Calculated properties

The C_N–V_N center in beta-Si3N4 was studied in PBE0 (remark: C_N–v_N(-4) may not be converged; at or just beyond a band edge in HSE06), where its charge-state transition level (-3/-4) referenced to the VBM equals 6.30 eV and its charge-state transition level (-3/-4) under the CBM equals 0.24 eV.